First-principles data

formula	space group	case	theory	result
PtVTi2N	No. 123	(110) plane strained biaxially by -0.5%	PBEsol+DMFT	Sommerfeld coefficient 10.850 mJ/(mol K²)
SrB2O4	No. 14	-	DFT (r2SCAN)	50 K vibrational entropy 4.9 J/(mol K); 100 K vibrational entropy 19.6 J/(mol K); 200 K vibrational entropy 53.9 J/(mol K); 298 K vibrational entropy 86.8 J/(mol K); 600 K vibrational entropy 172.2 J/(mol K); 1000 K vibrational entropy 251.3 J/(mol K)
Ni4HgSb12	Im-3	-	r2SCAN+rVV10, harmonic, at constant volume	harmonic heat capacity at 298 K by r2SCAN 408 J/(mol K)
Zr2PtP	P21/m	-	DFT (r2SCAN)	energy above hull (E_hull) 88 meV/atom; E_coh 6.41 eV/atom; DOS at the Fermi level 0.43 per eV per atom; γ_band 4.04 mJ/(mol K²); density 9.26 g/cm^3; formation energy per atom including spin-orbit coupling -1.294 eV/atom
Cu2CaSi2	No. 139	-	DFT (r2SCAN)	50 K vibrational entropy 9.0 J/(mol K); 100 K vibrational entropy 39.0 J/(mol K); 200 K vibrational entropy 97.0 J/(mol K); 298 K vibrational entropy 140.0 J/(mol K); 600 K vibrational entropy 222.5 J/(mol K); 1000 K vibrational entropy 285.5 J/(mol K)
Zn8NbHf3	No. 160	-	DFT (r2SCAN)	energy above hull (E_hull) 9 meV/atom; E_coh 3.37 eV/atom; DOS at the Fermi level 0.48 per eV per atom; γ_band 13.7 mJ/(mol K²); density 10.11 g/cm^3; formation energy per atom including spin-orbit coupling -0.264 eV/atom
Al2BaSi2	No. 164	-	DFT (r2SCAN)	energy above hull (E_hull) 29 meV/atom; E_coh 4.05 eV/atom; DOS at the Fermi level 0.11 per eV per atom; γ_band 1.30 mJ/(mol K²); density 3.39 g/cm^3
Ru3Sr6O14	No. 143	-	DFT (r2SCAN)	isochoric heat capacity CV at T = 50 K 110 J/(mol K); isochoric heat capacity CV at T = 100 K 246 J/(mol K); isochoric heat capacity CV at T = 200 K 398 J/(mol K); isochoric heat capacity CV at T = 298 K 469 J/(mol K); isochoric heat capacity CV at T = 600 K 540 J/(mol K); isochoric heat capacity CV at T = 1000 K 561 J/(mol K)